Calculations on a SnPt<sub>5</sub>P(001) slab (P4/mmm) (terminated by half a plane of P over 2 Pt) with r2SCAN yield an average surface stress (f<sub>xx</sub> + f<sub>yy</sub>)/2 (positive in tension) of 2.0 N/m.
With r2SCAN+rVV10, we obtain for the (100) surface of BaBi2 (P21/m) (ending in Ba over Bi) an average surface stress (f<sub>xx</sub> + f<sub>yy</sub>)/2 (positive in tension) of 0.3 N/m.
Calculations on a GeTe<sub>2</sub>(101) slab (I-42d) (terminated by half a plane of Te over Te and Ge) with r2SCAN+rVV10 yield an average surface stress (f<sub>xx</sub> + f<sub>yy</sub>)/2 (positive in tension) of 0.7 N/m.
Calculations on a PtNiMnV(111) slab (Pmmm) (terminated by PtNiMnV over PtNiMnV) with r2SCAN yield an average surface stress (f<sub>xx</sub> + f<sub>yy</sub>)/2 (positive in tension) of 1.4 N/m.
With r2SCAN, we obtain for an InAu<sub>3</sub>Sr<sub>2</sub>Ge<sub>4</sub>(112) slab (P-4m2) (terminated by Au over Ge) an average surface stress (f<sub>xx</sub> + f<sub>yy</sub>)/2 (positive in tension) of 1.7 N/m.
With r2SCAN+rVV10, we obtain for a C<sub>12</sub>H<sub>10</sub>Cl<sub>3</sub>N<sub>2</sub>Sb(001) slab (P-1) (terminated by Cl over H<sub>2</sub>Cl) an average surface stress (f<sub>xx</sub> + f<sub>yy</sub>)/2 (positive in tension) of 0.0 N/m.
Calculations on a CsH<sub>3</sub>P<sub>2</sub>O<sub>6</sub>(011) slab (P-1) (terminated by 2 H over half a plane of O and O) with r2SCAN yield an average surface stress (f<sub>xx</sub> + f<sub>yy</sub>)/2 (positive in tension) of 0.2 N/m.
With r2SCAN, we obtain for the (100) surface of Ir2Si (Pnma) (ending in Ir over Ir) an average surface stress (f<sub>xx</sub> + f<sub>yy</sub>)/2 (positive in tension) of 3.2 N/m.
Calculations on a Zn<sub>2</sub>OSe(110) slab (I-42d) (terminated by Zn over OSe) with r2SCAN yield an average surface stress (f<sub>xx</sub> + f<sub>yy</sub>)/2 (positive in tension) of 0.1 N/m.
Calculations on the (100) surface of Ta6S (C2/c) (ending in Ta over Ta and TaS) with r2SCAN yield an average surface stress (f<sub>xx</sub> + f<sub>yy</sub>)/2 (positive in tension) of 1.4 N/m.
With r2SCAN, we obtain for an Ir<sub>2</sub>Ti<sub>4</sub>O(100) slab (Fd-3m) (terminated by half a plane of Ti over Ti) an average surface stress (f<sub>xx</sub> + f<sub>yy</sub>)/2 (positive in tension) of 1.4 N/m.
Calculations on a Zn<sub>2</sub>CdMgSe<sub>4</sub>(102) slab (I-42m) (terminated by Zn2CdMgSe4 over Zn2CdMgSe4) with r2SCAN+rVV10 yield an average surface stress (f<sub>xx</sub> + f<sub>yy</sub>)/2 (positive in tension) of 0.2 N/m.
Calculations on a Ru<sub>2</sub>CaGeC(112) slab (Cmcm) (terminated by Ru over Ge) with r2SCAN yield an average surface stress (f<sub>xx</sub> + f<sub>yy</sub>)/2 (positive in tension) of 1.5 N/m.
With r2SCAN+rVV10, we obtain for a SnCa<sub>5</sub>Te<sub>6</sub>(10-1) slab (C2/m) (terminated by SnCa5Te6 over SnCa5Te6) an average surface stress (f<sub>xx</sub> + f<sub>yy</sub>)/2 (positive in tension) of 0.6 N/m.
With r2SCAN+rVV10, we obtain for a Bi<sub>3</sub>Ba<sub>6</sub>O(110) slab (Cmc2<sub>1</sub>) (terminated by Ba over Bi and Ba) an average surface stress (f<sub>xx</sub> + f<sub>yy</sub>)/2 (positive in tension) of 0.4 N/m.
With r2SCAN+rVV10, we obtain for the (010) surface of Na3GeTe3 (P21/c) (ending in Na over Te and Na) an average surface stress (f<sub>xx</sub> + f<sub>yy</sub>)/2 (positive in tension) of 0.1 N/m.
Calculations on a CuBa<sub>2</sub>Si<sub>2</sub>O<sub>7</sub>(001) slab (P-42<sub>1</sub>m) (terminated by 2 Ba over 2 O) with r2SCAN yield an average surface stress (f<sub>xx</sub> + f<sub>yy</sub>)/2 (positive in tension) of -0.6 N/m.
Calculations on a Mn<sub>2</sub>ErSi<sub>2</sub>(101) slab (I4/mmm) (terminated by half a plane of Er over Mn) with r2SCAN yield an average surface stress (f<sub>xx</sub> + f<sub>yy</sub>)/2 (positive in tension) of -0.6 N/m.
With r2SCAN, we obtain for a Pd<sub>3</sub>S(112) slab (Cmcm) (terminated by Pd over S, Pd and 2 Pd) an average surface stress (f<sub>xx</sub> + f<sub>yy</sub>)/2 (positive in tension) of 0.5 N/m.
With r2SCAN, we obtain for a L12 AlTi<sub>3</sub>(111) slab (Pm-3m) (terminated by AlTi3 over AlTi3) an average surface stress (f<sub>xx</sub> + f<sub>yy</sub>)/2 (positive in tension) of 0.7 N/m.
With r2SCAN, we obtain for the (10-1) surface of Y2PdGa (P21/m) (ending in Y over Y and Ga) an average surface stress (f<sub>xx</sub> + f<sub>yy</sub>)/2 (positive in tension) of 1.1 N/m.
With r2SCAN, we obtain for a V<sub>2</sub>CoSe<sub>4</sub>(40-1) slab (C2/m) (terminated by Co<sub>0.5</sub>Se<sub>0.5</sub> (out of CoSe<sub>2</sub>) over half a plane of V, half a plane of Se, half a plane of Se, half a plane of V, Co<sub>0.5</sub>Se<sub>1.5</sub> (out of CoSe<sub>2</sub>) and V) an average surface stress (f<sub>xx</sub> + f<sub>yy</sub>)/2 (positive in tension) of 0.5 N/m.
With r2SCAN, we obtain for a Zn<sub>2</sub>BaSi<sub>2</sub>(001) slab (I4/mmm) (terminated by half a plane of Ba over Si) an average surface stress (f<sub>xx</sub> + f<sub>yy</sub>)/2 (positive in tension) of 2.0 N/m.
Calculations on a Zr<sub>6</sub>C<sub>3</sub>N<sub>2</sub>(131) slab (C2/m) (terminated by Zr<sub>6</sub>C<sub>3</sub>N<sub>2</sub> over Zr<sub>6</sub>C<sub>3</sub>N<sub>2</sub>) with r2SCAN yield an average surface stress (f<sub>xx</sub> + f<sub>yy</sub>)/2 (positive in tension) of 3.1 N/m.